DFT results

Q: What does r²SCAN give for MoMnSi [P6̄2m]?
A: The g(EF) is 0.33 per eV per atom.

Q: What does r²SCAN give for SnIrBr5 [P21]?
A: The cell volume per atom is 34.7 Å³ per atom.

Q: What does TM give for AlB2-type CrB2 [P6/mmm]?
A: The net spin moment is 0.50 μB per atom.

Task: estimate the r2SCAN with spin–orbit coupling result for LaMgFe₄ [F4̄3m].
Answer: net spin magnetization 1.11 T

Q: What does r²SCAN give for Li₂MgNi₃H₉ [P3̄m1]?
A: The average DOS within approximately ±0.4 eV of the Fermi level is 0.133 states/eV per atom and the mixing enthalpy with respect to Pm3̄m LiNiH₃ and Pm3̄m MgNiH₃ is -24.37 meV/atom.

Task: estimate the HSE result for CrVO4-type indium phosphate.
Answer: net spin moment 0.00 μB per atom

Q: What does r²SCAN give for La₂ZnSi [Imm2]?
A: The bulk resistivity times mean free path along the axis where the product is largest is 25.8 ×10⁻¹⁶ Ω m².

Task: estimate the revTPSS result for GeSn₂ [P3m1].
Answer: average DOS within approximately ±0.4 eV of the Fermi level 0.140 states/eV per atom

Q: What does r²SCAN give for Ag₂ZnGeS₄ [Pmn2₁] (at T = 300 K)?
A: The phonon frequency below which 50% of the heat is carried for a grain size of 100 nm is 38 cm^-1 and the phonon frequency below which 90% of the heat is carried for a grain size of 100 nm is 148 cm^-1.

Q: What does r2SCAN with HSE06 band edges give for Ca on Al's site in Ca3AlP3 [Pnma] (in the growth that favours it most) (remark: further charges may be stable)?
A: The defect formation energy ΔHD,q (q = +1, EF = EV) is 1.73 eV, the defect formation energy ΔHD,q (q = 0, EF = EV) is 1.47 eV and the defect formation energy ΔHD,q (q = -1, EF = EV) is 1.74 eV.

Q: What does r2SCAN+rVV10 give for schafarzikite-type MgSb₂O₄?
A: The calculated bandgap energy is 2.70 eV.

Task: estimate the r2SCAN with spin–orbit coupling result for electrons in BaSrGaGeN [P21/m] (remark: The undoped crystal's own electrons and holes change the coefficient by 10 μV/K or more up to 10¹⁹ per cm³ at 300 K, up to 10²⁰ at 600 K and up to 10²⁰ at 900 K, and the second set's often at heavier doping and lower temperature too. Those values, of which some even have their sign reversed, hang on the gap, and on giving electrons and holes the same relaxation time. r2SCAN usually makes a gap too narrow. HSE06 gives these bands a gap of 0.37 eV).
Answer: peak relaxation-time-normalized power factor at 300 K 7.7 ×10¹⁰ W/(m K² s), peak relaxation-time-normalized power factor at 600 K 19 ×10¹⁰ W/(m K² s) and peak relaxation-time-normalized power factor at 900 K 28 ×10¹⁰ W/(m K² s)

Q: What does r2SCAN+U give for NiWO(PO₄)₂ [Pnma]?
A: The formation energy is -2.16 eV atom⁻¹.

Q: What does r²SCAN give for Sr₂ZnSi₂ [C2/m] (remark: metallic, and in good metals electrons carry most of the heat)?
A: The K/G is 1.32, the longitudinal sound velocity is 4.98 km/s, the sound velocity vT (shear mode) is 3.05 km/s, the mean sound speed is 3.37 km/s, the characteristic Debye temperature Θ is 341 K and the minimum phonon thermal conductivity is 0.71 W m-1 K-1.

Q: What does rev-vdW-DF2 give for AlSiS [R3̄m] (at a pressure of 2 GPa) (remark: without LO-TO splitting)?
A: The highest optical phonon frequency at Γ is 523 cm^-1.

Task: estimate the r2SCAN+rVV10 result for HgCdTe2 [P-4m2].
Answer: direction-averaged coefficient of linear thermal expansion (CLTE) at 300 K 3.9 10⁻⁶/K, linear thermal expansivity α averaged over the range 300–1000 K 4.2 10⁻⁶/K, αL (full QHA, 300 K) 4.1 10⁻⁶/K, average Gruneisen parameter at 300 K 0.43, (∂P/∂T)_V at 300 K 0.50 MPa/K and volumetric expansion from zero-point vibrations relative to the static lattice 0.26 % of volume